Simulation summary

calcium metasilicate [I4/mcm] was studied in DFT-r2SCAN, where its ρ equals 4.24 g cm⁻³, its decomposition energy ΔEd (compound minus competing phases) equals 194 meV atom⁻¹ and its atomisation energy per atom equals 6.14 eV/atom. As measured, CaSiO3 (wollastonite (β), P-1) has a density of 2.9 g/cm³.
RbLiO [Pnma] was studied in DFT-r2SCAN, where its ρ equals 3.56 g cm⁻³, its decomposition energy ΔEd (compound minus competing phases) equals 0 meV atom⁻¹ and its atomisation energy per atom equals 3.24 eV/atom.
Within SCAN, Mg3ZnO4 [Pm-3m] is found to have an enthalpy of mixing ΔH_mix from the Fm-3m end members MgO and ZnO of -4.171 meV atom⁻¹.
Within DFT-r2SCAN, CaRh2B2 [Fddd] is found to have a ρ(300 K) of 39 μΩ·cm.
Within r2SCAN+rVV10, a sheet of zinc tungstate [C2/c] (layer number N = 1) is found to have a cleavage energy of 0.4 J m-2.
Within r2SCAN+rVV10, CsAu2Bi [P4/nmm] is found to have a conduction-band effective mass of 0.18 mₑ.
Within DFT-PBE, HfCrN2 [P-3m1] is found to have a density of states within about 0.4 eV of the Fermi energy of 0.330 states/eV per atom, a spin polarisation of the electronic states near the Fermi level of 22.85 % and a highest spin moment of any atom of 2.349 μ_B.
dibarium nitride [R-3m] (biaxially strained by -1.2% in the (0001) plane) was studied in revPBE, where its density of states within about 0.2 eV of the Fermi energy equals 0.612 states/eV per atom and its mean magnitude of the group velocity on the Fermi surface equals 2.837 10⁵ m/s.